tetragonal intermetallic Zr8W [I4/mmm] / r2SCAN / volume of the unit cell (Z = 2): 399.7 Å³
tetragonal intermetallic HfPtPdCu [I-4m2] / r2SCAN+SOC / volume of the unit cell: 122.5 Å³ / number of formula units Z: 2
orthorhombic CaZn3PS2Cl [Immm] / PBEsol / volume of the unit cell: 295.8 Å³ / number of atoms in the cell: 16
tetragonal intermetallic TiCu3 [P4/mmm] / BEEF-vdW / volume of the unit cell (Z = 1): 53.59 Å³ / volume per atom: 13.40 Å³
tetragonal Cu2CoSnS4 (copper cobalt tin sulfide) [I-42m] / optB88-vdW / volume of the unit cell: 314.7 Å³ / number of atoms in the cell: 16
huntite CaMg3(CO3)4 / r2SCAN / volume of the unit cell (hexagonal axes, 60 atoms): 608.4 Å³ / volume per atom: 10.14 Å³
rhombohedral HgCd3Te8 (mercury cadmium telluride) [R-3] / r2SCAN+rVV10 / volume of the unit cell (hexagonal axes): 1114 Å³ / number of formula units Z: 3
trigonal intermetallic NiCuAl [P3m1] / MACE-MPA-0 (machine-learned potential) / volume of the unit cell (3 atoms): 37.30 Å³ / volume per atom: 12.43 Å³